Simulation summary

[HSE06 with spin-orbit coupling] Cd1 Sb4 Se4 (space group P3̄m1): bandgap calculated using HSE06 with SOC = 0.13 eV, E_inv (HSE06, negative for inverted bands) = -0.38 eV